Task: estimate the r2SCAN+U result for Sr3La2Co4FeO15 (P1).
Answer: electric field gradient Vzz at Fe 0.49 ×10²¹ V/m² and EFG asymmetry (Fe) 0.45

Task: estimate the r²SCAN result for Ti2GaSb3 (P-4m2).
Answer: N(EF) with SOC 0.43 per eV per atom